Simulation summary

AuSeO3 [P-1, triclinic] by r²SCAN+rVV10 => rigidity modulus 15 GPa, Young's modulus 39 GPa
SrSn2Bi2 [R-3m, rhombohedral] by r²SCAN+rVV10 => rigidity modulus 26 GPa, Young's modulus 63 GPa
V5RuGa2 [P-4m2, tetragonal] by r2SCAN meta-GGA => rigidity modulus 89.2 GPa, Young's modulus 233 GPa, transverse contraction ratio 0.31, density 7.73 g/cm3, bulk modulus −V(∂P/∂V) 202 GPa, elastic anisotropy (universal index) 0.28
Bi2(SO4)3 [C2/c, monoclinic] by r²SCAN+rVV10 => rigidity modulus 30 GPa, Young's modulus 76 GPa
Pt2ScO6 [P-31m, trigonal] by r2SCAN meta-GGA => rigidity modulus 73.1 GPa, Young's modulus 194 GPa, transverse contraction ratio 0.33, density 8.62 g/cm3, bulk modulus −V(∂P/∂V) 174 GPa, elastic anisotropy (universal index) 0.64
Li4PdSn [P3m1, trigonal] by r2SCAN meta-GGA => rigidity modulus 20 GPa, Young's modulus 51 GPa
HfBeB2 [Pnma] by r2SCAN meta-GGA => rigidity modulus 146 GPa, Young's modulus 349 GPa
TiV3N4 [Pm-3m, cubic] by r2SCAN meta-GGA => rigidity modulus 160 GPa, Young's modulus 403 GPa, transverse contraction ratio 0.26, density 5.84 g/cm3, bulk modulus −V(∂P/∂V) 281 GPa, elastic anisotropy (universal index) 0.06
Ni2Pd2H [P4/mmm] by DFT (PBEsol) => rigidity modulus 71 GPa, Young's modulus 190 GPa
BaMo(AsO4)2 [P-3, trigonal] by r²SCAN+U => rigidity modulus 27.5 GPa, Young's modulus 69.3 GPa, transverse contraction ratio 0.26, density 4.86 g/cm3, bulk modulus −V(∂P/∂V) 48.0 GPa, elastic anisotropy (universal index) 0.32
KBiP4O12 [P21/c, monoclinic] by r2SCAN meta-GGA => rigidity modulus 29.5 GPa, Young's modulus 75.4 GPa, transverse contraction ratio 0.28, density 3.80 g/cm3, bulk modulus −V(∂P/∂V) 53.9 GPa, elastic anisotropy (universal index) 0.88
CrAlSi [Fdd2] by r2SCAN meta-GGA => rigidity modulus 115 GPa, Young's modulus 281 GPa, transverse contraction ratio 0.22, density 4.66 g/cm3, bulk modulus −V(∂P/∂V) 165 GPa, elastic anisotropy (universal index) 0.33